According to r2SCAN, tetragonal C1 Ge1 Mn3 in I4/mcm has a magnetic moment per atom of 0.2 Bohr magnetons per atom. At the r2SCAN level, tetragonal Co3 Fe7 Ni3 Pd1 in P4mm (under +5.4% shear between [001] and [100]) shows a magnetic moment per atom of 2.0 Bohr magnetons per atom. At the r2SCAN level, cubic yttrium orthoaluminate (YAlO3) in Ia-3 shows a magnetic moment per atom of 0.0 Bohr magnetons per atom. According to r2SCAN, LiSrTa2O6F in Imma has a magnetic moment per atom of 0.0 Bohr magnetons per atom. According to r2SCANh, rhombohedral Fe1 Mo1 O3 in R-3 has a magnetic moment per atom of 0.0 Bohr magnetons per atom. According to r2SCAN, monoclinic K2 O6 Rb3 Te1 in C2/m has a magnetic moment per atom of 0.1 Bohr magnetons per atom. According to HSE06, monoclinic Be2 N3 P1 in Cc has a magnetic moment per atom of 0.0 Bohr magnetons per atom. According to r2SCAN+rVV10, orthorhombic Cd1 Mg4 Se5 in Cmc2_1 has a magnetic moment per atom of 0.0 Bohr magnetons per atom. At the r2SCAN level, monoclinic Mg1 O3 Zn2 in Cc shows a magnetic moment per atom of 0.0 Bohr magnetons per atom. According to r2SCAN, orthorhombic Ge6 Ho2 Pt1 in Cmce (remark: 4f moments left out) has a magnetic moment per atom of 0.0 Bohr magnetons per atom. At the r2SCAN+rVV10 level, Ba2Ag2PbBi2Te4 in P-3m1 shows a magnetic moment per atom of 0.0 Bohr magnetons per atom. At the r2SCAN level, hexagonal Ge3 Zr5 in P6_3/mcm shows a magnetic moment per atom of 0.0 Bohr magnetons per atom. According to HLE17, trigonal Mn2 Pb1 Se1 Te2 in P3m1 (remark: not the ground state) has a magnetic moment per atom of 1.7 Bohr magnetons per atom. At the r2SCAN level, monoclinic Ca2 Gd1 O6 Sb1 in Pc shows a magnetic moment per atom of 0.7 Bohr magnetons per atom. At the PBEsol level, tetragonal Gd1 Os2 Si2 in I4/mmm shows a magnetic moment per atom of 0.0 Bohr magnetons per atom. According to r2SCAN, rhombohedral Pu1 Ru2 Yb1 in R-3m has a magnetic moment per atom of 0.8 Bohr magnetons per atom. At the r2SCAN level, monoclinic Cr4 Ga3 N3 Zr2 in C2/c shows a magnetic moment per atom of 0.0 Bohr magnetons per atom. At the r2SCAN level, tetragonal Ag1 F1 Sr1 Te1 in P4/nmm shows a magnetic moment per atom of 0.0 Bohr magnetons per atom. According to r2SCAN+U, andradite (Ca3Fe2Si3O12) has a magnetic moment per atom of 0.0 Bohr magnetons per atom. According to r2SCAN, tetragonal Nb4 O1 in I4/mmm has a magnetic moment per atom of 0.0 Bohr magnetons per atom. When Fe3 Pt1 (Cu3Au (L1_2) type, ordered, Pm-3m) is measured, the saturation moment per atom is 2.2 μB (extrapolated to 0 K, magnetization). At the HSE06 level, rhombohedral Fe3 Pt1 in R-3m shows a magnetic moment per atom of 2.4 Bohr magnetons per atom. At the r2SCAN+rVV10 level, Ag2InAs in P4/nmm shows a magnetic moment per atom of 0.0 Bohr magnetons per atom. At the r2SCAN level, Lu3AlN in Pm-3m shows a magnetic moment per atom of 0.0 Bohr magnetons per atom. According to r2SCAN+rVV10, monoclinic Ga1 N1 Sr6 in C2/m has a magnetic moment per atom of 0.2 Bohr magnetons per atom. According to LDA, tetragonal Al1 In1 Mn2 in P4/mmm (remark: doubtful: the cells may differ in a second way, such as a distortion that only some of them made, so their differences needn't come from the stated change) has a magnetic moment per atom of 1.3 Bohr magnetons per atom. At the r2SCAN+U+rVV10 level, cubic Ca1 Cl6 Co1 Cs2 in Fm-3m shows a magnetic moment per atom of 0.0 Bohr magnetons per atom. At the r2SCAN+U level, MgFe3Cr8O16 in P-4m2 (remark: the magnetic order is undecided) shows a magnetic moment per atom of 0.0 Bohr magnetons per atom. According to r2SCAN+U, Tl4FeF6 in P4/mnc has a magnetic moment per atom of 0.0 Bohr magnetons per atom. According to r2SCAN+U, Zr2MoO6 in P-1 has a magnetic moment per atom of 0.2 Bohr magnetons per atom. According to r2SCAN, orthorhombic Mn1 Pb1 Sc1 in Pnma has a magnetic moment per atom of 0.0 Bohr magnetons per atom. At the r2SCAN+rVV10 level, Ta4SnAs5 in Cm shows a magnetic moment per atom of 0.0 Bohr magnetons per atom. At the r2SCAN+U level, monoclinic F11 Na1 Ni1 Zr2 in C2/m shows a magnetic moment per atom of 0.0 Bohr magnetons per atom.